DFT results

Task: estimate the r2SCAN+U+rVV10 result for monoclinic Co5MnO12 (C2/m).
Answer: ∂E_g/∂p -33.2 meV/GPa, theoretical volumetric deformation potential of the energy gap 1.52 eV, volume dependence of the magnetic moment, ∂ln m/∂ln V 0.20 and bulk modulus under hydrostatic loading 45.8 GPa

Q: What does r2SCAN give for monoclinic LaCuGa (C2/m)?
A: The ΔH_f is -0.5 eV atom⁻¹.

Task: estimate the TM result for Sb substituting for Si (site 1 of 3) in TiCo6Si6 (P-31m) (1 in 18) (remark: doubtful: it includes the strain energy of another functional's geometry).
Answer: ΔE_sub 2.2 eV

Task: estimate the r2SCAN+rVV10 result for triclinic C20H20N4O18Tb2 (P-1).
Answer: closest H–O contact distance 0.97 Å, closest N–H contact distance 1.03 Å, closest H–C contact distance 1.08 Å, closest C–O contact distance 1.25 Å, closest N–C contact distance 1.32 Å and shortest C–C bond length 1.38 Å